Compound, Space group, System, Theory, Electronic specific heat coefficient [mJ/(mol K²)]
Hf6NiPt, Pm-3, -, PBEsol+DMFT, 28.120
FeIr3, Pm-3m, uniaxially strained by +1.6% along [001], PBEsol+DMFT, 15.088